Calculated properties

r2SCAN predicts that C14 CrBe2 (600 K) has a frequency below which heat is carried in 100 nm grains (50%) of 169 cm-1 and a frequency below which heat is carried in 100 nm grains (90%) of 493 cm-1. r2SCAN predicts that KBPO4F in Cc (600 K) has a frequency below which heat is carried in 100 nm grains (50%) of 277 cm-1 and a frequency below which heat is carried in 100 nm grains (90%) of 637 cm-1. r2SCAN gives MoO3 (molybdic oxide) in Pna21 (600 K) a frequency below which heat is carried in 100 nm grains (50%) of 134 cm-1 and a frequency below which heat is carried in 100 nm grains (90%) of 720 cm-1. r2SCAN gives Ca4LuO(BO3)3 (LuCOB) in Cm (300 K) a frequency below which heat is carried in 100 nm grains (50%) of 87 cm-1 and a frequency below which heat is carried in 100 nm grains (90%) of 285 cm-1. r²SCAN+U predicts that Ba2CoF6 in P-1 (300 K) has a frequency below which heat is carried in 100 nm grains (50%) of 53 cm-1 and a frequency below which heat is carried in 100 nm grains (90%) of 273 cm-1. r2SCAN gives SrMgZnF6 in P-31c (300 K) a frequency below which heat is carried in 100 nm grains (50%) of 60 cm-1 and a frequency below which heat is carried in 100 nm grains (90%) of 156 cm-1. r2SCAN predicts that Sr4Zr4O11 in P1 (at 300 K) has a frequency below which heat is carried in 100 nm grains (50%) of 67 cm-1 and a frequency below which heat is carried in 100 nm grains (90%) of 324 cm-1. r²SCAN+rVV10 predicts that Ba2CaSe3 in P-3m1 (at 300 K) has a frequency below which heat is carried in 100 nm grains (50%) of 61 cm-1 and a frequency below which heat is carried in 100 nm grains (90%) of 115 cm-1. r²SCAN+rVV10 predicts that CdS (cadmium(II) sulfide) in R3m (300 K) has a frequency below which heat is carried in 100 nm grains (50%) of 50 cm-1 and a frequency below which heat is carried in 100 nm grains (90%) of 114 cm-1. r2SCAN gives ordered CaSe0.5S0.5 in R-3m (300 K) a frequency below which heat is carried in 100 nm grains (50%) of 104 cm-1 and a frequency below which heat is carried in 100 nm grains (90%) of 192 cm-1. r²SCAN+rVV10 gives MnThTe3 in Cmcm (300 K) a frequency below which heat is carried in 100 nm grains (50%) of 45 cm-1 and a frequency below which heat is carried in 100 nm grains (90%) of 110 cm-1. r²SCAN+rVV10 gives Hg2SnSiAs4 in I-4 (at 300 K) a frequency below which heat is carried in 100 nm grains (50%) of 39 cm-1 and a frequency below which heat is carried in 100 nm grains (90%) of 95 cm-1. r2SCAN gives Zn2Sn3O8 in P63mc (300 K) a frequency below which heat is carried in 100 nm grains (50%) of 66 cm-1 and a frequency below which heat is carried in 100 nm grains (90%) of 201 cm-1. r2SCAN predicts that BiB2O4F in P32 (600 K) has a frequency below which heat is carried in 100 nm grains (50%) of 55 cm-1 and a frequency below which heat is carried in 100 nm grains (90%) of 636 cm-1. r²SCAN+U predicts that MoPO4 in Cmcm (300 K) has a frequency below which heat is carried in 100 nm grains (50%) of 114 cm-1 and a frequency below which heat is carried in 100 nm grains (90%) of 234 cm-1. r²SCAN+rVV10 gives AcBrClF in R3m (600 K) a frequency below which heat is carried in 100 nm grains (50%) of 47 cm-1 and a frequency below which heat is carried in 100 nm grains (90%) of 98 cm-1.